Calculated properties

r2SCAN+U and HSE06 predicts that Bi3MnO7 [Pm] (remark: signs depend on the cell's orientation) has a piezoelectric stress coefficient e11 of 1.56 C m⁻², a piezoelectric stress coefficient e12 of 1.51 C m⁻², a piezoelectric stress coefficient e13 of 0.69 C m⁻², a piezoelectric stress coefficient e15 of 0.35 C m⁻², a piezoelectric stress coefficient e24 of 0.47 C m⁻² and a piezoelectric stress coefficient e26 of 0.36 C m⁻². DFT-r2SCAN gives F7NbRb2 [C2/c] a distance to the convex hull of 25 meV atom⁻¹, an E_coh per atom of 4.76 eV atom⁻¹ and a density ρ of 3.85 g/cm3.